Simulation summary

With rMGGAC, we obtain for ordered LiMg0.5Cd0.5Sb (P-4m2, No. 115) a harmonic average of the effective mass of holes over crystal directions of 0.274 mₑ.
Calculations on wurtzite BeO (P63mc) (-3.6% uniaxial strain along [1-100]) with MS1 yield a harmonic average of the effective mass of holes over crystal directions of 1.078 mₑ, a strain energy per atom of 12.55 meV/atom and a σ_uniaxial (tensile > 0) of -15.59 GPa.
With DFT-PBEsol, we obtain for Lu3GaSiGe3O14 (C2/m, No. 12) a harmonic average of the effective mass of holes over crystal directions of 1.611 mₑ, a G_Hill of 107.9 GPa, a Hill Young's modulus EH of 278.8 GPa, a highest Gamma-point phonon wavenumber of the calculated cell of 818.4 cm-1, a ν (Hill average) of 0.292 and a longitudinal sound speed in the polycrystalline material of 6.833 km s⁻¹.
With DFT-r2SCAN, we obtain for NaLi2Rh3Se6 (R-3, No. 148) (lattice parameters set to NaLi2Rh3S6 values) a harmonic average of the effective mass of holes over crystal directions of 1.352 mₑ.